1. Li6Np2O7 (P-1): r²SCAN shifted to the HSE06 gap static refractive index n(0) 1.82, optical dielectric constant 3.33, index of refraction n for 589 nm light 1.86, long-wavelength Δn 0.143, double refraction for 589 nm light 0.171, constringence 25
2. Ti17O24N6 (C2): r²SCAN+U m_e* (2° from [100]) 5.8 m₀, electron effective mass along the b axis 13 m₀, effective electron mass at 2° to the ab-plane normal 44 m₀
3. Hf2Co2SnSb (P321): r2SCAN theoretical energy gap 0.00 eV
4. CaO (P63mc): LDA softest optical mode frequency at q = 0 (negative if unstable) 100.8 cm^-1
5. BiGeTe3 (P-31m), at 600 K: r²SCAN+rVV10 median velocity of phonons carrying heat along the best-conducting direction 1.1 km/s, median heat-carrier lifetime in the most thermally conductive direction 12 ps
6. EuMgPb (Pnma): r2SCAN net magnetic moment μ 2.34 μ_B/atom
7. hexagonal GeO2, Al substituting for Ge (Al_Ge): PBE0 trap level E_t − E_v (+/0) 0.91 eV, trap level E_t − E_v (0/-) 1.84 eV
8. PaVO4F (C2/m): r2SCAN number of electrons in occupied 2p states per O atom 4.7, VBM-referenced center of mass of the occupied O 2p partial DOS -4.65 eV, number of electrons in occupied 2p states per F atom 5.4, VBM-referenced center of mass of the occupied F 2p partial DOS -5.71 eV
9. Ba4AuBi2As2 (C2/m): r²SCAN+rVV10 average Ba Bader charge 1.29 e, average Au Bader charge -0.70 e, average Bi Bader charge -0.93 e, average As Bader charge -1.30 e
10. Ge6S7 (Cmcm): r²SCAN+D4 with independent particles and HSE06's gap, at long wavelengths long-wavelength birefringence in the independent-particle approximation 0.399, n(0) (IPA) 2.65
11. tetradymite-type Bi2Te2Se (R-3m), Sn substituting for Bi (Sn_Bi), in the growth that favours it most: r²SCAN+rVV10 with HSE06 band edges E_form (E_F at midgap) 0.22 eV
12. La8Co2S (C2/m): r2SCAN number of electrons in occupied 3p states per S atom 4.4, centroid of the occupied S 3p PDOS (E_F = 0) -4.55 eV